Computed values

## Ni3In2Sn (P6/mmm)
r2SCAN meta-GGA results
SC transition temperature (mu star = 0.10): 0.00 K
SC transition temperature (mu star = 0.16): 0.00 K

## orthorhombic LaNiSi2 (Cmcm)
r2SCAN meta-GGA results
SC transition temperature (mu star = 0.10): 1.1 K
SC transition temperature (mu star = 0.16): 0.16 K

## TiTaB2 (Amm2)
r2SCAN meta-GGA results
SC transition temperature (mu star = 0.10): 0.19 K
SC transition temperature (mu star = 0.16): 0.00 K

## BaAg2Ge2 (I4/mmm)
r2SCAN meta-GGA results
SC transition temperature (mu star = 0.10): 0.43 K
SC transition temperature (mu star = 0.16): 0.00 K

## HfZnGaAl (Pmmm)
r2SCAN meta-GGA results
SC transition temperature (mu star = 0.10): 0.00 K
SC transition temperature (mu star = 0.16): 0.00 K

## tetragonal YNi4As2 (P4_2/mnm)
r2SCAN meta-GGA results
SC transition temperature (mu star = 0.10): 0.00 K
SC transition temperature (mu star = 0.16): 0.00 K

## C14 ZrAl2 (P6_3/mmc)
r2SCAN meta-GGA results
SC transition temperature (mu star = 0.10): 0.00 K
SC transition temperature (mu star = 0.16): 0.00 K